Computed values

According to r2SCAN, VWSi4 [No. 12] has an energy above hull of 27 meV/atom, a cohesive energy of 5.58 eV/atom, a states at Fermi level of 0.31 per eV per atom, an unenhanced Sommerfeld coefficient of 4.38 mJ/(mol K²), a density of 7.39 g/cm³ and a formation energy with spin-orbit coupling of -0.351 eV/atom.
According to r2SCAN, Hf2ZrN [No. 52] has an energy above hull of 9 meV/atom, a cohesive energy of 6.84 eV/atom, a states at Fermi level of 0.40 per eV per atom, an unenhanced Sommerfeld coefficient of 3.80 mJ/(mol K²), a density of 10.83 g/cm³ and a formation energy with spin-orbit coupling of -1.041 eV/atom.
At the r2SCAN level, cubic hafnium vanadate (HfV2O7) [No. 205] shows a vibrational entropy (50 K) of 27 J/(mol K), a vibrational entropy (100 K) of 70 J/(mol K), a vibrational entropy (200 K) of 154 J/(mol K), a vibrational entropy (298 K) of 221 J/(mol K), a vibrational entropy (600 K) of 366 J/(mol K) and a vibrational entropy (1000 K) of 485 J/(mol K).
At the r2SCAN+rVV10 level, FrYbCuS3 [Cmcm] shows an energy above hull of 18 meV/atom, a states at Fermi level of 0.50 per eV per atom, an unenhanced Sommerfeld coefficient of 7.08 mJ/(mol K²), a density of 5.92 g/cm³ and a formation energy with spin-orbit coupling of -1.377 eV/atom.
At the r2SCAN level, Ti3Nb2Pt [No. 65] shows an energy above hull of 94 meV/atom, a cohesive energy of 5.80 eV/atom, a states at Fermi level of 1.06 per eV per atom, an unenhanced Sommerfeld coefficient of 14.94 mJ/(mol K²), a density of 8.81 g/cm³ and a formation energy with spin-orbit coupling of -0.369 eV/atom.
At the PBEsol+DMFT level, the SmRh2B2C(100) surface [No. 139] (3.8 Å thin film) shows an electronic heat capacity coefficient γ of 5.250 mJ/(mol K²).
At the PBEsol level, zinc-blende indium mononitride (InN) shows a mean linear thermal expansion coefficient at 300 K of 3.877 10⁻⁶/K, a mean Grüneisen parameter at 300 K of 0.749, a heat capacity at constant pressure at 300 K of 39.32 J/(mol K) and an entropy at 298.15 K of 45.86 J/(mol K). Experimentally, InN (P63mc) has a heat capacity of 9.96 cal/(mol K) (298.15 K) and a standard entropy of 10.4 cal/(mol K) (298.15 K). Experimentally, InN (wurtzite, P63mc) has a linear thermal expansion coefficient of 3.8 10⁻⁶/K (298 K).
According to r2SCAN, HoPS [No. 62] has an isochoric heat capacity (50 K) of 15.9 J/(mol K), an isochoric heat capacity (100 K) of 38.4 J/(mol K), an isochoric heat capacity (200 K) of 60.3 J/(mol K), an isochoric heat capacity (298 K) of 67.5 J/(mol K), an isochoric heat capacity (600 K) of 72.9 J/(mol K) and an isochoric heat capacity (1000 K) of 74.1 J/(mol K).
At the r2SCAN level, rubidium difluorophosphate (RbPO2F2) [No. 62] shows an isochoric heat capacity (50 K) of 49.8 J/(mol K), an isochoric heat capacity (100 K) of 70.8 J/(mol K), an isochoric heat capacity (200 K) of 94.2 J/(mol K), an isochoric heat capacity (298 K) of 109.8 J/(mol K), an isochoric heat capacity (600 K) of 133.2 J/(mol K) and an isochoric heat capacity (1000 K) of 142.8 J/(mol K).
According to PET-OMAD-S (machine-learned potential), Ta3Pd [No. 65] has a lowest optical phonon at the zone centre (negative if imaginary) of 54.84 cm⁻¹, a mean linear thermal expansion coefficient at 300 K of 7.913 10⁻⁶/K, a mean Grüneisen parameter at 300 K of 1.947, a heat capacity at constant pressure at 300 K of 97.80 J/(mol K) and an entropy at 298.15 K of 156.96 J/(mol K).
At the r2SCAN level, Ca3Mg4Pd4 [No. 71] shows an energy above hull of 49 meV/atom, a cohesive energy of 3.25 eV/atom, a states at Fermi level of 0.40 per eV per atom, an unenhanced Sommerfeld coefficient of 10.2 mJ/(mol K²) and a density of 4.48 g/cm³.
At the r2SCAN level, FeNiRh [No. 44] shows an energy above hull of 97 meV/atom, a cohesive energy of 4.99 eV/atom, a states at Fermi level of 0.71 per eV per atom, an unenhanced Sommerfeld coefficient of 5.04 mJ/(mol K²) and a density of 9.64 g/cm³.
According to r2SCAN, pure Cu3Sn has a volume change on forming from the elements of -9.40 %, a heat of formation of -0.744 kJ/mol, an energy above competing phases of 9.2 kJ/mol, a Young's modulus of 129 GPa, a bulk modulus of 125 GPa and a shear modulus of 49 GPa.
At the r2SCAN level, PtZn2Al6 [No. 71] shows an energy above hull of 0.0 meV/atom, a cohesive energy of 3.70 eV/atom, a states at Fermi level of 0.26 per eV per atom, an unenhanced Sommerfeld coefficient of 5.40 mJ/(mol K²), a density of 5.25 g/cm³ and a formation energy with spin-orbit coupling of -0.349 eV/atom.
According to r2SCAN, Ba2Pt [No. 225] has an energy above hull of 36 meV/atom, a cohesive energy of 3.94 eV/atom, a states at Fermi level of 0.57 per eV per atom, an unenhanced Sommerfeld coefficient of 4.02 mJ/(mol K²), a density of 6.94 g/cm³ and a formation energy with spin-orbit coupling of -0.647 eV/atom.
According to r2SCAN, MoRhPt [No. 107] has an energy above hull of 44 meV/atom, a cohesive energy of 5.86 eV/atom, a states at Fermi level of 0.71 per eV per atom, an unenhanced Sommerfeld coefficient of 5.04 mJ/(mol K²), a density of 14.8 g/cm³ and a formation energy with spin-orbit coupling of -0.272 eV/atom.
At the ab initio molecular dynamics (r2SCAN+rVV10, at a learned potential's melting point) level, Nd2OsSi2 [No. 12] shows a heat of fusion by ab initio dynamics of 154.0 kJ/mol, a change of volume on melting of 6.4 %, a volume of the crystal at the calculated melting point, by ab initio dynamics of 22.62 Å³ per atom, a density of the melt at the calculated melting point, by ab initio dynamics of 7.38 g/cm³ and a density of states at the Fermi level of the melt at the calculated melting point, by ab initio dynamics of 0.66 per eV and atom.
According to r2SCAN, LaAuGe [No. 187] has an energy above hull of 29 meV/atom, a cohesive energy of 4.69 eV/atom, a states at Fermi level of 0.61 per eV per atom, an unenhanced Sommerfeld coefficient of 4.32 mJ/(mol K²), a density of 9.37 g/cm³ and a formation energy with spin-orbit coupling of -0.973 eV/atom.
According to r2SCAN, MgNiBi [No. 129] has an energy above hull of 49 meV/atom, a cohesive energy of 3.04 eV/atom, a states at Fermi level of 0.46 per eV per atom, an unenhanced Sommerfeld coefficient of 3.24 mJ/(mol K²), a density of 8.22 g/cm³ and a formation energy with spin-orbit coupling of -0.130 eV/atom.
According to r2SCAN, ScNi2Al [Fm-3m] has an isochoric heat capacity (50 K) of 19.6 J/(mol K), an isochoric heat capacity (100 K) of 53.2 J/(mol K), an isochoric heat capacity (200 K) of 82.4 J/(mol K), an isochoric heat capacity (298 K) of 91.2 J/(mol K), an isochoric heat capacity (600 K) of 97.6 J/(mol K) and an isochoric heat capacity (1000 K) of 98.8 J/(mol K).
At the r2SCAN level, Cu4MnSi2S7 [No. 5] shows an isochoric heat capacity (50 K) of 81 J/(mol K), an isochoric heat capacity (100 K) of 169 J/(mol K), an isochoric heat capacity (200 K) of 267 J/(mol K), an isochoric heat capacity (298 K) of 305 J/(mol K), an isochoric heat capacity (600 K) of 337 J/(mol K) and an isochoric heat capacity (1000 K) of 344 J/(mol K).
According to r2SCAN, scandium dihydrogen phosphate (Sc(H2PO4)3) [No. 161] has an isochoric heat capacity (50 K) of 66 J/(mol K), an isochoric heat capacity (100 K) of 130 J/(mol K), an isochoric heat capacity (200 K) of 227 J/(mol K), an isochoric heat capacity (298 K) of 297 J/(mol K), an isochoric heat capacity (600 K) of 414 J/(mol K) and an isochoric heat capacity (1000 K) of 471 J/(mol K).
At the r2SCAN+rVV10 level, a-As36Ga6Te58 (remark: a learned potential made the glass) shows a vibrational entropy at 300 K of 5.57 k_B per atom and a zero-point energy of 21.2 meV/atom.
According to PBEsol+DMFT, diruthenium trisilicide (Ru2Si3) [No. 139] has an electronic heat capacity coefficient γ of 19.425 mJ/(mol K²).